Crystal  Space group  Theory  Result
CsGaSe2-mC64  -  r2SCAN+rVV10  electron mass (at 4° from the normal to the ab plane) 0.42 m_e; electron mass (across that direction) 0.23 m_e
double perovskite NaSm2IrO6  -  r2SCAN  electron mass (along b) 1.5 m_e; electron mass (at 9° from c) 15 m_e; electron mass (at 9° from the normal to the bc plane) 29 m_e
RaIrF6  R-3  r2SCAN  electron mass (in the ab plane) 49 m_e; electron mass (along c) 35 m_e
C6H7O3F  P1  r2SCAN+rVV10  electron mass (at 13° from [1−1−1]) 1.2 m_e; electron mass (at 8° from [1−11]) 1.8 m_e; electron mass (at 22° from [11−1]) 6.6 m_e
CaBr2·4H2O  P-1  r2SCAN+rVV10  electron mass (at 20° from the normal to the ac plane) 0.37 m_e; electron mass (at 22° from [1−10]) 0.39 m_e; electron mass (at 13° from the normal to the ab plane) 0.41 m_e
BaPb3Cl8  I4/mmm  r2SCAN+rVV10  electron mass (in the ab plane) 0.36 m_e; electron mass (along c) 1.0 m_e
LiAmTi2O6  Pmc21  r2SCAN  electron mass (along b) 4.5 m_e; electron mass (along c) 11 m_e
BaZnSe2  Pnma  r2SCAN+rVV10  electron mass (along b) 0.21 m_e; electron mass (along c) 1.1 m_e; electron mass (along a) 1.5 m_e
Ba8RhAs3Cl4  R-3m  r2SCAN+rVV10  electron mass (in the ab plane) 1.3 m_e; electron mass (along c) 1.0 m_e
SrMgRu2O8  P-3m1  r2SCAN  electron mass (in the ab plane) 4.2 m_e; electron mass (along c) 8.5 m_e
Cs3Rb2InCl6  C2/m  r2SCAN+rVV10  electron mass (along b) 0.48 m_e; electron mass (along c) 0.59 m_e
PdAlPaO6  P312  r2SCAN  electron mass (in the ab plane) 9.5 m_e; electron mass (along c) 2.1 m_e